yttrium bismuth oxide YBi2O3 [P-3m1] by r2SCAN+rVV10 -> unit-cell volume 231.7 Å³, number of formula units Z 2, volume per atom 19.31 Å³
titanium zirconium silicide Ti3ZrSi8 [Cm] by PET-MAD-S 1.6 (machine-learned potential) -> volume of the unit cell 355.6 Å³, number of formula units Z 2, volume per atom 14.82 Å³